| compound | symmetry | case | measured | method | remark | result |
|---|---|---|---|---|---|---|
| CuSnTeO6 | C2/c | - | - | r2SCAN+U | - | mean Bader charge (Cu) 1.35 e; mean Bader charge (Sn) 2.58 e; mean Bader charge (Te) 3.40 e; mean Bader charge (O) -1.22 e |
| monoclinic barium silver indium selenide BaAgInSe3 | P21/m | - | - | r2SCAN+rVV10 | - | nearest neighbours (Ag–Se) 2.65 Å; nearest neighbours (In–Se) 2.67 Å; nearest neighbours (Ba–Se) 3.26 Å |
| rhombohedral Sb | - | ε_biax = +1.5% in the (10-10) plane | - | r2SCAN+SOC | - | density of states within about 0.2 eV of the Fermi level 0.060 states/eV per atom |
| CoGeS | P21/c | - | - | r²SCAN | - | volume 14.3 Å³/atom |
| tetragonal strontium calcium bismuth phosphide Sr2CaBiP | P4/mmm | - | - | r²SCAN | - | r2SCAN gap without the coupling 0.33 eV |
| monoclinic ordered Mg0.75Zn0.25V2O4 | C2 | - | - | r2SCAN+U | - | rms displacement at 298 K (Mg, a) 0.070 Å; rms displacement at 298 K (Mg, b) 0.070 Å; rms displacement at 298 K (Mg, c) 0.071 Å; rms displacement at 298 K (Zn, a) 0.071 Å; rms displacement at 298 K (Zn, b) 0.071 Å; rms displacement at 298 K (Zn, c) 0.072 Å |
| cubic Ir(111)/α-GaGeTe(0001) interface | - | - | - | r2SCAN+rVV10 with HSE06 band edges | this method failed a lab check: a barrier's change between two metals on one substrate | electron barrier 0.47 eV; hole barrier 0.34 eV |
| monoclinic calcium platinum germanide Ca2Pt3Ge2 | C2/m | - | - | r²SCAN | - | elastic constant (C44) 47.5 GPa; elastic constant (C55) 28.5 GPa; elastic constant (C66) 52.4 GPa; elastic constant (C15) -0.2 GPa; elastic constant (C25) -4.1 GPa; elastic constant (C35) 8.3 GPa |
| PdZn3 | Pmmn | - | - | r²SCAN | - | reflectance (450 nm) 41 %; reflectance (550 nm) 67 %; reflectance (633 nm) 75 %; reflectance (650 nm) 76 % |
| rhombohedral AlSSi | R-3m | holes | - | r2SCAN + SOC | The undoped crystal's own electrons and holes change the coefficient by 10 μV/K or more up to 10¹⁸ per cm³ at 900 K, and the second set's often at heavier doping and lower temperature too. Those values hang on the gap, and on giving electrons and holes the same relaxation time. r2SCAN usually makes a gap too narrow. HSE06 gives these bands a gap of 1.47 eV | highest power factor over relaxation time (300 K) 10 ×10¹⁰ W/(m K² s); highest power factor over relaxation time (600 K) 21 ×10¹⁰ W/(m K² s); highest power factor over relaxation time (900 K) 30 ×10¹⁰ W/(m K² s) |
| tetragonal intermetallic Nb5Al3 | I4/mcm | - | - | r2SCAN+D3(BJ)-ATM | - | density of states within about 0.4 eV of the Fermi level 0.676 states/eV per atom |
| trigonal C4NbSi2Ti | P3m1 | neutral Nb-on-Ti antisite, 32-atom cell, chemical potentials of the pure elements | - | HSE | doubtful: it includes the strain energy of another functional's geometry | defect formation energy 1.05 eV |
| PbHg3STe3 | R3m | - | - | MVS | - | mean electron mass 0.21 m_e |
| face-centered tetragonal In | - | - | C33 = 44.4 GPa (single crystal, 293 K), C44 = 6.53 GPa (tetragonal, single crystal, 300 K, adiabatic), C66 = 12.07 GPa (single crystal, 300 K) | RPBE | - | elastic constant C33 33.8 GPa; elastic constant C44 4.9 GPa; elastic constant C66 2.8 GPa |
| K3AgMo2O8 | P-3m1 | - | - | r²SCAN | - | electrons per atom (filled shells, K 3p) 6.0; band centre from the valence band top (filled shells, K 3p) -12.35 eV; electrons per atom (filled shells, Ag 4d) 9.9; band centre from the valence band top (filled shells, Ag 4d) -1.08 eV; electrons per atom (filled shells, Mo 4d) 3.5; band centre from the valence band top (filled shells, Mo 4d) -4.47 eV |
| monoclinic copper niobium oxide CuNb3O8 | P21/c | H interstitial defect, growth conditions giving the lowest defect formation energy | - | r2SCAN with HSE06 band edges | further charges may be stable | formation energy with Fermi level in mid gap 1.05 eV |
| monoclinic intermetallic CoNi5 | P2/m | - | - | PBEsol+DMFT | - | largest lasting moment of a d shell in the paramagnet 1.175 μB; largest instantaneous moment of a d shell 1.721 μB; mass enhancement of the quasiparticles 2.405 |
| orthorhombic intermetallic HfMoMn | Imma | - | - | r²SCAN | - | volume 16.5 Å³/atom |
| La3Mg2Ag3In | Amm2 | - | - | r²SCAN | - | resistivity at 300 K (a) 53 μΩ cm; resistivity at 300 K (b) 130 μΩ cm; resistivity at 300 K (c) 130 μΩ cm |
| orthorhombic lithium protactinium tantalum oxide LiPa2TaO8 | Cmmm | - | - | HSE | - | computed least direct gap 4.59 eV; computed band gap with spin-orbit coupling 4.35 eV; computed least direct gap with spin-orbit coupling 4.39 eV |
| orthorhombic bismuth niobium oxide BiNbO4 | Cmc21 | (010) surface, terminated by O over Bi, from the bulk band edges | - | r²SCAN | - | surface ionization energy 6.75 eV |
| InAl2CrS6 | C2/c | at 300 K | - | r²SCAN | - | cubic forces at classical thermal displacements percent of harmonic 17; four phonon percent of heat carrying phonons scattering 9; tunnelling percent of conductivity 6 |
| SrZrRhAl | F-43m | - | - | PET-OMat-S (machine-learned potential) | - | shear modulus (Hill average) 13.44 GPa; Young's modulus (Hill average) 38.33 GPa; elastic constant C11 118.1 GPa; elastic constant C12 70.77 GPa; elastic constant C44 9.02 GPa; Poisson's ratio (Hill average) 0.426 |
| TaVN2 | P31m | on the lattice of TaNbN2 | - | HSE | doubtful | computed band gap 0.34 eV |
| monoclinic intermetallic Ca4Rh2Zn3 | C2/m | - | - | r²SCAN | - | states at the Fermi level per eV per atom of its element (Ca 3d) 0.42; states at the Fermi level per eV per atom of its element (Rh 4d) 0.33; states at the Fermi level per eV per atom of its element (Zn 3d) 0.010 |
| In7GaP2As6 | Pmm2 | - | - | PET-OMat-S (machine-learned potential) | - | energy of formation -0.24 eV/atom |
| cubic lead mercury telluride PbHg3Te4 | P-43m | - | - | SG4 | - | lowest optical phonon at the zone centre (negative if imaginary) 11.05 cm⁻¹ |
| orthorhombic calcium praseodymium silicide CaPrSi3 | Cmcm | - | - | r²SCAN | - | energy of formation -0.61 eV/atom |
| monoclinic O12Rh2Se4Sr | P2/m | at T = 300 K | - | r²SCAN | - | frequency below which heat is carried (50%) 58 cm-1; frequency below which heat is carried (90%) 206 cm-1 |
| tetragonal intermetallic VMo2 | I4/mmm | - | - | r²SCAN | - | electrons per atom (filled shells, V 3d) 3.8; band centre from the Fermi level (filled shells, V 3d) -1.83 eV; electrons per atom (filled shells, Mo 4d) 5.3; band centre from the Fermi level (filled shells, Mo 4d) -2.49 eV |
| monoclinic palladium platinum boride Pd7PtB4 | Cm | - | - | GGA-PBEsol | - | longitudinal speed of sound in a polycrystal 4.974 km/s; transverse speed of sound in a polycrystal 2.114 km/s; elastic Debye temperature 306.9 K |
| orthorhombic lanthanum palladium germanide La2PdGe3 | Imm2 | - | - | r²SCAN | - | permittivity at 633 nm (ε1) 5.0; permittivity at 633 nm (ε2) 17 |